We ran HSE06 with spin-orbit coupling on MgCdTe2 (P-4m2) and found that its theoretical VBM–CBM gap is 2.08 eV.
When SrZn2WN4 (I-42m) is calculated with r2SCAN, the E_above_hull is 65 meV/atom, the atomization energy per atom is 4.62 eV atom⁻¹, the crystal density is 7.02 g/cm^3 and the DFT+SOC formation energy is -0.630 eV atom⁻¹.
When CaPt2Al3 (C2/m) is calculated with r2SCAN, the Ca 3d projected DOS at the Fermi level (states/eV per Ca atom) is 0.27, the Pt 5d projected DOS at the Fermi level (states/eV per Pt atom) is 0.19 and the Al 3p projected DOS at the Fermi level (states/eV per Al atom) is 0.33.
When C5H10N2O5 (C2/c) is calculated with r2SCAN+rVV10, the hole effective mass at 4° from the c axis is 14 mₑ and the hole effective mass along b is 15 mₑ.
We ran r2SCAN+rVV10 on Cu4HfTe4 (I-42m) (evaluated at temperature T = 300 K) and found that its frequency below which phonons contribute 50% of κL is 31 cm^-1 and its frequency below which phonons contribute 90% of κL is 60 cm^-1.
We ran r2SCAN on SrNi3As2 (C2/m) and found that its mean Bader charge on strontium atoms is 1.38 e, its mean Bader charge on nickel atoms is 0.00 e and its mean Bader charge on arsenic atoms is -0.69 e.
We ran r2SCAN on BaTiTeO6 (P-31c) (evaluated at temperature T = 300 K) and found that its median mean free path Λ of thermal energy carriers is 21 nm, its median phonon group velocity (heat-carrying modes) is 2.6 km s⁻¹ and its median τph (heat carriers) is 9.3 ps.
When SrCaHf2O6 (Pmc21) is calculated with HISS, the theoretical minimum direct energy gap is 6.876 eV.
When Si on N's site in β-SrCN2 (R-3m) (in the growth that favours it most) is calculated with r2SCAN with HSE06 band edges (remark: further charges may be stable), the formation energy with the Fermi level at midgap is 4.75 eV.
We ran r2SCAN+rVV10 with HSE06 band edges on Cd on Se's site in Mg2Cd3Se5 (I-4m2) (site 2c at 0 0.5 0.25, in the growth that favours it most) and found that its formation energy with the Fermi level at midgap is 1.74 eV.
We ran r2SCAN on Sr3MgAl (Cmcm) and found that its resistivity × MFP, worst axis is 36.9 ×10⁻¹⁶ Ω m².
When caesium tellurate (I4/mmm) is calculated with MACE-MPA-0 (machine-learned potential), the lowest zone-center optical phonon frequency (negative if imaginary) is 69.60 cm^-1.
When Ir2TeSeF2 (P3m1) (SL with (m, n) = (1, 1)) is calculated with LDA, the conduction-band effective mass is 1.44 mₑ.
When Tm on Cu's site in Cu2Ga2TeS3 (C2) is calculated with r2SCAN with HSE06 band edges (remark: further charges may be stable; 4f levels left out), the trap level Et − Ev (2+/+) is 1.04 eV, the trap depth Ec − Et (2+/+) is 0.73 eV, the trap level Et − Ev (+/0) is 1.05 eV and the trap depth Ec − Et (+/0) is 0.72 eV.
We ran r2SCAN on Sc3GaO (Cmcm) and found that its mean Bader charge on scandium atoms is 1.25 e, its mean Bader charge on gallium atoms is -2.19 e and its mean Bader charge on oxygen atoms is -1.56 e.
In the lab, MnMoO4 (C2/m) shows a refractive index of 2.11 (mean index, strongly birefringent). When manganese(II) molybdate (Cmcm) is calculated with r2SCAN+U shifted to the HSE06 gap, the refractive index along the a axis at 589 nm is 2.13, the refractive index along the b axis at 589 nm is 2.17 and the n (E ∥ c, λ = 589 nm) is 2.10.
When CePaMoO6 (P-31c) is calculated with r2SCAN+U, the depth of the opposite-spin VBM below the overall VBM is 1.31 eV and the fully spin-polarised energy range at the bottom of the conduction band is 0.25 eV.
We ran r2SCAN with HSE06's shift on amorphous As13P9Se78 (remark: a learned potential made the glass) and found that its optical constant n at 1550 nm is 2.723.
We ran r2SCAN with HSE06 band edges on the silicon vacancy (V_Si) in beta-monocalcium silicate (P-1) (lattice site 2i, frac. coords [0.23, 0.55, 0.32]) (remark: further charges may be stable) and found that its trap level Et − Ev (2+/+) is 0.90 eV, its trap depth Ec − Et (2+/+) is 5.76 eV, its trap level Et − Ev (+/0) is 1.53 eV, its trap depth Ec − Et (+/0) is 5.13 eV, its trap level Et − Ev (0/−) is 2.16 eV and its trap depth Ec − Et (0/−) is 4.50 eV.
When Ca2Zn4AlGe3 (P-4m2) is calculated with r2SCAN, the second-order elastic constant C11 is 111 GPa, the second-order elastic constant C12 is 53.4 GPa, the second-order elastic constant C13 is 36.1 GPa, the second-order elastic constant C33 is 154 GPa, the second-order elastic constant C44 is 32.5 GPa and the second-order elastic constant C66 is 33.9 GPa.
When orthorhombic LaScO3 (111) with an orthorhombic BaCu2S2 (001) overlayer is calculated with r2SCAN+rVV10, the separation work is 1.35 J m⁻², the minimum distance across the interface d_min is 1.90 Å and the interface dipole potential is 1.97 eV.
When chlorine replacing oxygen (Cl_O) in tellurium pentoxide (P21) (Wyckoff position 2a at (0.12, 0.35, 0.49), chemical potentials set by the host's decomposition phases) is calculated with r2SCAN with HSE06 band edges, the formation energy with the Fermi level at midgap is 1.36 eV.
When phosphorus on the cadmium site (P_Cd) in cadmium silicon diphosphide (I-42d) (growth conditions giving the lowest defect formation energy) is calculated with r2SCAN with HSE06 band edges, the formation energy in the -3 charge state with the Fermi level at the valence band maximum is 8.17 eV.
When the aluminum vacancy (V_Al) in kyanite-type Al2GeO5 (P-1) (lattice site 2i, frac. coords [0.04, 0.32, 0.3]) is calculated with HSE06, the trap level Et − Ev (2−/3−) is 2.63 eV and the trap depth Ec − Et (2−/3−) is 3.41 eV.